B-type AlP3O9 [P21/c] (at 600 K) was studied in r2SCAN, where its a-axis phonon thermal conductivity κph equals 1.7 W/m-K, its lattice thermal conductivity along the b axis equals 1.9 W/m-K and its c-axis phonon thermal conductivity kph equals 2.3 W/m-K.
Within r2SCAN, Li2SiF6 (lithium hexafluorosilicate) [No. 150] (at 300 K) is found to have a κph of 2.9 W/m-K, a κL (isotopically pure) of 2.9 W/m-K, a phonon thermal conductivity for a grain size of 100 nm of 2.5 W/m-K, a lattice thermal diffusivity αL of 0.89 mm²/s, an isochoric heat capacity Cv of 3.21 MJ/(m³ K) and an anharmonic linewidth/frequency (heat-capacity-weighted, %) of 4.2.
Within r2SCAN, Lu2TiO5 [No. 62] (at 600 K) is found to have an a-axis phonon thermal conductivity κph of 2.9 W/m-K, a lattice thermal conductivity along the b axis of 4.8 W/m-K and a c-axis phonon thermal conductivity kph of 3.4 W/m-K.
Within r2SCAN, NaInO2 (sodium indate) [No. 166] (at 300 K) is found to have an a-axis phonon thermal conductivity κph of 14 W/m-K, a lattice thermal conductivity along the b axis of 14 W/m-K and a c-axis phonon thermal conductivity kph of 5.4 W/m-K.
Within r2SCAN+rVV10, YbBr2 (ytterbium(II) bromide) [No. 61] (at 300 K) is found to have a κph of 0.92 W/m-K, a κL (isotopically pure) of 0.93 W/m-K, a phonon thermal conductivity for a grain size of 100 nm of 0.77 W/m-K, a lattice thermal diffusivity αL of 0.65 mm²/s, an isochoric heat capacity Cv of 1.42 MJ/(m³ K) and an anharmonic linewidth/frequency (heat-capacity-weighted, %) of 3.4.
Within r2SCAN+rVV10, CuS2F [No. 20] (at 300 K) (remark: metallic, and in good metals electrons carry most of the heat; the lattice part leaves out scattering by electrons, so may be too high) is found to have an a-axis phonon thermal conductivity κph of 2.1 W/m-K, a lattice thermal conductivity along the b axis of 0.75 W/m-K and a c-axis phonon thermal conductivity kph of 1.7 W/m-K.
Li2FeSiO4 [P21/c] (at 300 K) was studied in r2SCAN+U, where its κph equals 8.9 W/m-K, its κL (isotopically pure) equals 8.9 W/m-K, its phonon thermal conductivity for a grain size of 100 nm equals 5.0 W/m-K, its lattice thermal diffusivity αL equals 3.3 mm²/s, its isochoric heat capacity Cv equals 2.72 MJ/(m³ K) and its anharmonic linewidth/frequency (heat-capacity-weighted, %) equals 1.5.
Within r2SCAN+rVV10, Ag3TaSe3S [No. 160] (at 300 K) is found to have a κph of 1.6 W/m-K, a κL (isotopically pure) of 1.6 W/m-K, a phonon thermal conductivity for a grain size of 100 nm of 1.0 W/m-K, a lattice thermal diffusivity αL of 1.2 mm²/s, an isochoric heat capacity Cv of 1.38 MJ/(m³ K) and an anharmonic linewidth/frequency (heat-capacity-weighted, %) of 3.1.
NiCoP4O12 (nickel cobalt cyclotetraphosphate) [No. 15] (at 300 K) was studied in r2SCAN+U, where its a-axis phonon thermal conductivity κph equals 1.7 W/m-K, its lattice thermal conductivity along the b axis equals 2.0 W/m-K and its c-axis phonon thermal conductivity kph equals 1.9 W/m-K.
8H-silicon carbide (at 600 K) was studied in r2SCAN, where its κph equals 130 W/m-K, its κL (isotopically pure) equals 140 W/m-K, its phonon thermal conductivity for a grain size of 100 nm equals 60 W/m-K, its lattice thermal diffusivity αL equals 40 mm²/s, its isochoric heat capacity Cv equals 3.33 MJ/(m³ K) and its anharmonic linewidth/frequency (heat-capacity-weighted, %) equals 0.37.
alpha-zinc chloride (at 300 K) was studied in r2SCAN+rVV10, where its κph equals 1.2 W/m-K, its κL (isotopically pure) equals 1.2 W/m-K, its phonon thermal conductivity for a grain size of 100 nm equals 0.99 W/m-K, its lattice thermal diffusivity αL equals 0.73 mm²/s, its isochoric heat capacity Cv equals 1.60 MJ/(m³ K) and its anharmonic linewidth/frequency (heat-capacity-weighted, %) equals 2.7.
Li2CoSnS4 [No. 7] (at 300 K) was studied in r2SCAN, where its κph equals 8.4 W/m-K, its κL (isotopically pure) equals 8.6 W/m-K, its phonon thermal conductivity for a grain size of 100 nm equals 4.2 W/m-K, its lattice thermal diffusivity αL equals 4.9 mm²/s, its isochoric heat capacity Cv equals 1.72 MJ/(m³ K) and its anharmonic linewidth/frequency (heat-capacity-weighted, %) equals 1.1.